DFT results

* orthorhombic MnFe₂B₄ [Immm, orthorhombic]: r2SCAN with spin-orbit coupling in second variation μ_orb of the most magnetic atom (r2SCAN) 0.006 Bohr magnetons